Computed values

Calculations on monoclinic Ag$_5$Al$_2$F$_{12}$ (C2/m) with r2SCAN yield a specific heat at constant volume at 298 K of 0.493 J g⁻¹ K⁻¹.

With r2SCAN+rVV10, we obtain for the fcc Al(111)/rhombohedral As(0001) interface a separation work of 0.672 J/m², a shortest nearest-neighbor distance across the interface of 2.65 angstrom and a work function of Al minus that of As of -0.293 eV.

With r2SCAN with HSE06 band edges, we obtain for Cu on the Cd site in wurtzite-stannite Cu$_2$CdSiS$_4$ (at the allowed chemical potentials that minimize its formation energy) an energy of formation for net charge 0 with the electron chemical potential at the VBM of 0.94 eV and an energy of formation for net charge -1 with the electron chemical potential at the VBM of 1.07 eV.

With DD-RSH-CAM with spin-orbit coupling, we obtain for monoclinic LuAlB$_2$O$_6$ (C2/c) a calculated minimum direct energy gap less the fundamental gap with the dielectric-dependent range-separated hybrid DD-RSH-CAM of 0.19 eV.